First-principles data

zinc-blende GaSb was studied in HSE06, where its volume of the conventional unit cell (8 atoms) equals 231.0 Å³ and its volume per atom equals 28.88 Å³. K2Cd2SnTe4 in C2/m was studied in PBEsol, where its conventional cell volume (18 atoms) equals 607.6 Å³.